Calculations on Sc2IrSi2 [P4/mbm] with r2SCAN meta-GGA yield a K_0 of 151 GPa.

With r2SCAN meta-GGA, we obtain for Ti5TaIr2 [P-4m2] a K_0 of 190 GPa.

Calculations on Y2Nb2O7 [I41md] with r2SCAN meta-GGA yield a K_0 of 184 GPa.

With r2SCAN meta-GGA, we obtain for Sc2PdSi [P21/m] a K_0 of 103 GPa.

With r2SCAN meta-GGA, we obtain for KSrNb2O6F [Immm] a K_0 of 77 GPa.

Calculations on Rb2BaSrSb2 [P-4m2] with DFT (PBEsol) yield a K_0 of 20 GPa.

With r2SCAN meta-GGA, we obtain for HfZrC2 [P4/mmm] a K_0 of 238 GPa.

With r2SCAN meta-GGA, we obtain for tetragonal Mo2N a K_0 of 320 GPa. Measurements on Mo2N (phase not stated) find a bulk modulus of 301 GPa.

With r2SCAN meta-GGA, we obtain for V2C [P-3m1] a K_0 of 236 GPa.

With DFT (PBEsol), we obtain for YFeCd5 [P4/mmm] (using the YFeIn5 cell parameters) a K_0 of 62 GPa.

With r²SCAN+rVV10, we obtain for Th3N4 [R-3m] a K_0 of 159 GPa.

With r2SCAN meta-GGA, we obtain for Ca2B5 [C2/c] a K_0 of 95 GPa.